{"compound": "BaS2", "space_group": "Immm", "method": "DFT-PBEsol", "lowest optical phonon at the zone centre (negative if imaginary) [cm⁻¹]": 95.15}
{"compound": "Cd2Hg2STe3", "space_group": "P3m1", "method": "DFT-PBEsol", "lowest optical phonon at the zone centre (negative if imaginary) [cm⁻¹]": 16.49}